Calculated properties

Q: What does DFT (PBEsol) give for Fe3CoNi4 intermetallic (P4/mmm)?
A: The net magnetic moment is 11.87 μB/formula unit.

Q: What does DFT (PBEsol) give for LaCo2Ga2B (P4/mmm)?
A: The net magnetic moment is 1.41 μB/formula unit.

Task: estimate the PW91 result for TiF2 (titanium fluoride) (Fm-3m) (remark: other calculations of this phase find no net moment).
Answer: net magnetic moment 2.00 μB/formula unit

Q: What does r2SCAN+rVV10 give for Rb2Cu2ZnSeS2 (Pnma)?
A: The net magnetic moment is 0.00 μB/formula unit.

Task: estimate the r2SCAN+U result for MgCr2O4 (magnesium chromium oxide) (Fd-3m).
Answer: net magnetic moment 0.00 μB/formula unit

Q: What does SCAN0 give for Ca2AlCrF10 (calcium aluminum chromium fluoride) (P-1) (remark: another spin order may be lower)?
A: The net magnetic moment is 3.00 μB/formula unit.

Task: estimate the rSCAN result for FeNiZnSn (P4mm) (remark: another spin order may be lower).
Answer: net magnetic moment 2.70 μB/formula unit

Task: estimate the r2SCAN meta-GGA result for CsRbTc2Cl6 (cesium rubidium technetium chloride) (Fm-3m).
Answer: net magnetic moment 0.00 μB/formula unit

Q: What does r2SCAN meta-GGA give for BeTeO4 (I-4)?
A: The net magnetic moment is 0.00 μB/formula unit.

Task: estimate the HSE06 hybrid DFT result for RhCo3Ni2Ga6 intermetallic (I4/mmm) (remark: doubtful; another spin order may be lower).
Answer: net magnetic moment 4.58 μB/formula unit

Task: estimate the r2SCAN meta-GGA result for VCo3Al2 (P4/mmm) (remark: other calculations of this phase find no net moment).
Answer: net magnetic moment 2.33 μB/formula unit

Q: What does r2SCAN meta-GGA give for Pt4BiP6 (platinum bismuth phosphide) (C2/c)?
A: The net magnetic moment is 0.00 μB/formula unit.

Task: estimate the r2SCAN meta-GGA result for Fe2Al (P-3m1).
Answer: net magnetic moment 4.77 μB/formula unit

Q: What does r2SCAN meta-GGA give for KBeH3 (potassium beryllium hydride) (I4/mmm)?
A: The net magnetic moment is 0.00 μB/formula unit.

Q: What does DFT-LDA give for TiVCrN3 (titanium vanadium chromium nitride) (P-3m1) (remark: another spin order may be lower)?
A: The net magnetic moment is 1.67 μB/formula unit.

Task: estimate the r2SCAN meta-GGA result for Pb7In16ZrO40 (lead indium zirconium oxide) (Fmm2).
Answer: net magnetic moment 0.00 μB/formula unit

Q: What does r2SCAN+rVV10 give for RbMnCl2F (R3m)?
A: The net magnetic moment is 0.00 μB/formula unit.

Q: What does DFT-LDA give for VZnSe2 (vanadium zinc selenide) (P-4m2)?
A: The net magnetic moment is 0.00 μB/formula unit.

Task: estimate the r2SCAN meta-GGA result for GeSi (Pmma).
Answer: net magnetic moment 0.00 μB/formula unit

Q: What does r2SCAN meta-GGA give for La3Cu2In4 intermetallic (C2/m)?
A: The net magnetic moment is 0.6 μB/formula unit.

Task: estimate the r2SCAN meta-GGA result for Li8Mg4Hg3ZnP8 (Pm).
Answer: net magnetic moment 0.00 μB/formula unit

Task: estimate the DFT (PBEsol) result for TaWFe4 intermetallic (P-3m1) (remark: doubtful; another spin order may be lower).
Answer: net magnetic moment 1.65 μB/formula unit

Task: estimate the r2SCAN+rVV10 result for BaTe (P63/mmc).
Answer: net magnetic moment 0.00 μB/formula unit

Task: estimate the r2SCAN meta-GGA result for SrNdScGeO6 (Pc) (remark: 4f moments left out).
Answer: net magnetic moment 0.00 μB/formula unit

Task: estimate the r2SCAN meta-GGA result for Mn3Ag5 intermetallic (P2/m).
Answer: net magnetic moment 0.00 μB/formula unit

Task: estimate the r2SCAN meta-GGA result for Cs3AgO (cesium silver oxide) (P63/mmc).
Answer: net magnetic moment 0.00 μB/formula unit

Task: estimate the r2SCAN+rVV10 result for In2SbSe (P4/mmm).
Answer: net magnetic moment 0.00 μB/formula unit

Task: estimate the r2SCAN meta-GGA result for LaPt2Si (I41/amd).
Answer: net magnetic moment 0.00 μB/formula unit

Task: estimate the r2SCAN meta-GGA result for Mg13GeO12 (R-3m).
Answer: net magnetic moment 0.00 μB/formula unit

Q: What does HSE06 hybrid DFT give for CsScTe2 (cesium scandium telluride) (R-3m)?
A: The net magnetic moment is 0.00 μB/formula unit.

Q: What does r2SCAN meta-GGA give for NdIrP (neodymium iridium phosphide) (I41md) (remark: other calculations of this phase find no net moment)?
A: The net magnetic moment is 3.12 μB/formula unit.

Q: What does r2SCAN meta-GGA give for Y3Ag intermetallic (P4/mmm)?
A: The net magnetic moment is 2.30 μB/formula unit.